Q: What does r2SCAN meta-GGA give for Ga7N3As4 in R3?
A: The volume is 17.0 Å³/atom.

Task: estimate the r2SCAN+rVV10 and r2SCAN result for BiSbS3 in Pnma.
Answer: strongest infrared line 100 cm-1, strongest infrared line's intensity 1497 km/mol, total infrared intensity 4012 km/mol and highest polar longitudinal frequency 332 cm-1